First-principles data

formula & symmetry & theory & result \\
\hline
Ag5 Bi6 Br36 Cs12 In1 & C2/m & HSEsol & unit cell volume (120 atoms) 4289 Å³ \\
TaP (tantalum phosphide) & Fm-3m & DFT-LDA & unit cell volume (Z = 4) 123.8 Å³ \\
C2 N2 S2 Zn1 & C2/m & r2SCAN meta-GGA & unit cell volume 248.4 Å³; number of atoms in the cell 14; volume per atom 17.74 Å³ \\
high-pressure clinoenstatite (magnesium metasilicate) & C2/c & DFT (PBEsol) & unit cell volume (40 atoms) 405.9 Å³ \\
Co1 Ni2 Si6 & C2/m & MACE-MPA-0 (machine-learned potential) & unit cell volume 238.6 Å³; number of formula units Z 2 \\
ReO3-type tungsten(VI) oxide & - & CHGNet 0.3.0 (machine-learned potential) & unit cell volume (4 atoms) 57.76 Å³; volume per atom 14.44 Å³ \\
BaMg2CuIn & Fmm2 & PET-OMAD-S (machine-learned potential) & unit cell volume (Z = 4) 521.4 Å³ \\
As3 B1 In2 & P3m1 & DFT (PBE) & unit cell volume (Z = 1) 145.8 Å³; volume per atom 24.30 Å³ \\